Simulation summary

When In<sub>3</sub>As<sub>2</sub>Sb [I-4m2] is calculated with LDA, the unit cell volume is 351.6 Å³ and the number of formula units Z is 2.

When LiHfPtAl [F-43m] is calculated with PBE, the unit cell volume (16 atoms) is 253.3 Å³.

When ScZr3N5 [P-1] is calculated with r2SCAN, the unit cell volume is 237.1 Å³ and the number of atoms in the cell is 18.

We ran r²SCAN+rVV10 on Na<sub>7</sub>Mg<sub>8</sub>CdOF<sub>23</sub> [Pm] and found that its unit cell volume (40 atoms) is 440.0 Å³.

When Na<sub>2</sub>SbNbO<sub>6</sub> [P4/mmm] is calculated with PBEsol, the unit cell volume is 121.9 Å³ and the number of atoms in the cell is 10.

When BaIrRhP2 [I-4m2] is calculated with r2SCAN, the unit cell volume (Z = 2) is 198.9 Å³.

We ran PBE+D3(BJ) on Sn2SSeTe2 [P3m1] and found that its unit cell volume is 160.6 Å³ and its number of formula units Z is 1.

When ilmenite NiTiO3 [R-3] is calculated with r2SCAN (remark: not the ground state), the unit cell volume (hexagonal axes, Z = 6) is 300.1 Å³ and the volume per atom is 10.00 Å³.